TlBi7In3IrTa4O28 (space group P1); hybrid DFT (HSE06); unit cell volume (Z = 1) 620.0 Å³
Rb2Rh3Te6 (space group C2/m); r²SCAN+rVV10; volume of the unit cell 683.5 Å³; number of formula units Z 2
HfCl2IBr (space group Pc); r²SCAN+D3(BJ); volume of the conventional unit cell 330.8 Å³; number of atoms in the cell 10
YSc₂InN₄ (space group #123); SevenNet-0 (machine-learned potential); conventional cell volume 102.8 Å³; number of formula units Z 1
InAlPBi (space group #156); DFT (PBEsol); unit cell volume (Z = 1) 111.9 Å³
Li₂ScO₂F (space group #164); PET-OMAD-S (machine-learned potential); cell volume V 57.33 Å³; number of atoms in the cell 6
InGa₂Al₂P₅ (space group #20); GFN1-xTB (tight binding); cell volume V (40 atoms) 902.3 Å³
Y₂Pt₄ZnIn₃ (space group #115); DFT (PBEsol); cell volume (Z = 1) 201.5 Å³; volume per atom 20.15 Å³
Cs₂Pb₂I₅Br (space group #38); BEEF-vdW; volume of the conventional unit cell 1012 Å³; number of atoms in the cell 20
In₂HfS₃ (space group #11); hybrid DFT (HSE06); unit cell volume 313.4 Å³; number of atoms in the cell 12
cadmoindite (CdIn₂S₄); DFT (PBE); volume of the conventional unit cell 1337 Å³; number of atoms in the cell 56; volume per atom 23.87 Å³
bcc Ta; DFT (PBEsol); volume of the unit cell 35.29 Å³; number of atoms in the cell 2
δ-AuSn (space group #194); PET-OMAD-S (machine-learned potential); unit cell volume 89.98 Å³; number of formula units Z 2
KSc4Zr6C9F2 (space group R-3m); r²SCAN+rVV10; unit cell volume (hexagonal axes) 881.1 Å³; number of formula units Z 3; volume per atom 13.35 Å³
NbTi₂Al₆ (space group #21); PET-OMat-S (machine-learned potential); unit cell volume 303.9 Å³; number of formula units Z 2
PbGeO₄ (space group #14); MACE-MPA-0 (machine-learned potential); unit cell volume (Z = 2) 133.0 Å³